First-principles data

According to a thermal average over PBEsol's bands (fitted to HSE06's), TmMgAgAs2 in P3m1 (carriers: holes) has a m*h,cond (HSE06 bands) of 0.354 mₑ.